TiMo3S7Se (space group P3m1) was studied in PBE+D3(BJ), where its conventional cell volume (12 atoms) equals 213.1 Å³.

ScZr2Rh4Zn (space group R-3m) was studied in GGA-PBEsol, where its volume of the conventional unit cell (hexagonal axes) equals 384.0 Å³, its number of formula units Z equals 3 and its volume per atom equals 16.00 Å³.